Calculated properties

Formula  Symmetry  System  Theory  Remark  Result
Th6Pt4Sn3  #140  interstitial hydrogen atom (H_{i})  DFT-r2SCAN  -  binding energy of one added H atom 0.97 eV; volume that one added H atom takes up 0.5 Å³; change of the cell's net moment with one H atom added 0.00 μB
TiWC2  #141  interstitial hydrogen atom (H_{i})  DFT-r2SCAN  -  binding energy of one added H atom -1.77 eV; volume that one added H atom takes up 4.7 Å³
half-Heusler TaCoSn  #216  interstitial hydrogen atom (H_{i})  DFT-r2SCAN  -  binding energy of one added H atom -1.14 eV; volume that one added H atom takes up 2.9 Å³; change of the cell's net moment with one H atom added 0.00 μB
siliceous ferrierite (SiO2)  Immm  interstitial H  DFT-r2SCAN  -  binding energy of one added H atom -2.23 eV; volume that one added H atom takes up -22.9 Å³; change of the cell's net moment with one H atom added 1 μB
SrLaGa4  #191  interstitial hydrogen atom (H_{i})  DFT-r2SCAN  -  binding energy of one added H atom 0.30 eV; volume that one added H atom takes up -0.7 Å³; change of the cell's net moment with one H atom added 0.00 μB
Mg3BN3  #123  interstitial hydrogen atom (H_{i})  DFT-r2SCAN  in a cell of 28 atoms, may include the filling of a band  binding energy of one added H atom -0.79 eV